{"compound": "HgCd2STe2", "space_group": "P3m1", "method": "DFT-PBEsol", "conventional cell volume (Z = 1) [Å³]": 185.2}
{"compound": "NaMgSb", "space_group": "F-43m", "method": "MACE-MPA-0 (machine-learned potential)", "conventional cell volume [Å³]": 334.1, "number of formula units Z": 4}
{"compound": "HfZrFeCu", "space_group": "F-43m", "method": "DFT-r2SCAN", "conventional cell volume [Å³]": 265.3, "number of atoms in the cell": 16, "volume per atom [Å³]": 16.58}
{"compound": "InBi (indium monobismuthide)", "space_group": "Fm-3m", "method": "DFT-PBEsol", "conventional cell volume (Z = 4) [Å³]": 237.9}
{"compound": "HoPd2Si", "space_group": "Pnma", "method": "DFT-r2SCAN", "conventional cell volume [Å³]": 276.3, "number of atoms in the cell": 16}
{"compound": "calciborite (calcium metaborate)", "space_group": "Pccn", "method": "DFT-r2SCAN", "conventional cell volume (Z = 8) [Å³]": 579.0}
{"compound": "LiCdPO4", "space_group": "I-4", "method": "MACE-MPA-0+D3(BJ) (machine-learned potential)", "conventional cell volume [Å³]": 186.7, "number of formula units Z": 2}
{"compound": "ScNiGeSi", "space_group": "Cmcm", "method": "DFT-r2SCAN", "conventional cell volume [Å³]": 248.0, "number of atoms in the cell": 16}